α-CuInSe₂ was studied in LDA, where its cell volume equals 385.4 Å³ and its number of atoms in the cell equals 16.